| Formula | Symmetry | Functional | Result |
|---|---|---|---|
| CoNi12Cu3 | #123 | vdW-DF2 | cell volume V 191.6 Å³; number of formula units Z 1; volume per atom 11.97 Å³ |
| hexaiodobenzene (C6I6) | - | r2SCAN+rVV10 | unit cell volume (Z = 2) 598.3 Å³; volume per atom 24.93 Å³ |